DFT results

crystal, symmetry, case, functional, result
Te1 Tl2, "P-3m1, trigonal", -, r²SCAN+rVV10, net spin moment 0.0 Bohr magnetons per atom
Ca2YAu3, Cmmm, -, DFT (r2SCAN), mean atomic volume 23 Å^3/atom
Hf1 Mn2 O6 Sn1, "R3, rhombohedral", -, r²SCAN with spin–orbit coupling, magnetocrystalline anisotropy coefficient -0.12 MJ/m³; MCA energy -0.045 meV per magnetic atom
Sc3AsTe2, C2/c, -, DFT (r2SCAN), ħω_p 3.24 eV; RMS Fermi velocity 3.98 ×10⁵ m/s; figure of merit ρ_0λ 20.0 ×10⁻¹⁶ Ω m²; minimum plasma frequency 2.44 eV; maximum plasma energy ħω_p 3.86 eV; figure of merit ρλ along the optimal transport axis 15.1 ×10⁻¹⁶ Ω m²
C4H6Ag2Mo4N6O13, "P-1, triclinic", -, r²SCAN+rVV10, effective mass of electrons 31.00 m_0
Ca1 In9 Sc2, "P4/mmm, tetragonal", -, DFT (r2SCAN), ħω_p 5.54 eV; RMS Fermi velocity 7.58 ×10⁵ m/s; figure of merit ρ_0λ 13.1 ×10⁻¹⁶ Ω m²; minimum plasma frequency 5.53 eV; maximum plasma energy ħω_p 5.58 eV; figure of merit ρλ along the optimal transport axis 13.1 ×10⁻¹⁶ Ω m²
C49-TiSi2, -, -, DFT (r2SCAN), lowest ω_opt(Γ) (< 0 if imaginary) 198.8 cm-1
Ho1 Sc2 Se6 Tl3, "C2/m, monoclinic", -, r²SCAN+rVV10, first-neighbor distance r(Sc–Se) 2.72 Å; first-neighbor distance r(Ho–Se) 2.82 Å; first-neighbor distance r(Tl–Se) 3.22 Å
LaAuN, I4/mmm, -, DFT (r2SCAN), energy above the hull (EAH) 42 meV/atom; atomization energy per atom 5.06 eV atom⁻¹; crystallographic density D_x 9.31 g cm⁻³; ΔE_f with SOC -1.004 eV atom⁻¹
F12 Np2 Rb5, "P-1, triclinic", 237Np Mössbauer parameters, DFT (r2SCAN), isomer shift at Np nuclei (NpAl2 standard) 15 mm/s
Cu2 Se4 Tl2 U1, "C2/m, monoclinic", -, r²SCAN+rVV10, valence band effective density of states N_v at 300 K 6.4e+19 cm⁻³; VB1–VB2 splitting in the spin channel of the VBM 0.36 eV; ΔE to VB top of opposite spin 0.43 eV
C6H6In2F2O4, "P-1, triclinic", -, rVV10, lowest ω_opt(Γ) (< 0 if imaginary) 59.82 cm-1
HgC4N3H5Cl2, "P21/m, monoclinic", "(011) surface plane, outermost layer Cl (out of HCl2), subsurface Hg, from the bulk band edges", r²SCAN+rVV10, valence band maximum below the vacuum level 6.7 eV
Al1 Cl4 Sb2 Se2, "P-1, triclinic", -, r²SCAN+rVV10, crystallographic density D_x 3.71 g cm⁻³; E_compound − E_competing phases -2 meV/atom; atomization energy per atom 3.32 eV atom⁻¹
Au1 Nb1 Ti1 Zn1, "Pmmm, orthorhombic", -, DFT (r2SCAN), Nb quadrupolar coupling magnitude 30.4 MHz; maximum niobium nuclear quadrupole resonance (NQR) frequency 5.04 MHz; main component V_zz of the EFG tensor at Zn -4.41 ×10²¹ V/m²; Zn quadrupolar asymmetry parameter η_Q 0.41; Zn quadrupolar coupling magnitude 13.0 MHz; maximum zinc nuclear quadrupole resonance (NQR) frequency 3.78 MHz
C8H12BrN3O3S, "P21, monoclinic", -, r²SCAN+rVV10, elastic stiffness C44 6.3 GPa; elastic stiffness C55 9.2 GPa; elastic stiffness C66 7.9 GPa; elastic stiffness C15 -3.4 GPa; elastic stiffness C25 -5.9 GPa; elastic stiffness C35 -0.3 GPa